Calculated properties

crystal  symmetry  method  strong-absorption edge at α = 10 × 10⁴ cm⁻¹ [eV]  optical reflectivity at a wavelength of 589 nm [%]  RI at 589 nm  optical extinction coefficient at a wavelength of 589 nm  RI at 193 nm  optical extinction coefficient at a wavelength of 193 nm
cubic CeS<sub>2</sub>  Fm-3m  MS-PBEl  1.232  34.77  2.833  1.637  2.746  1.651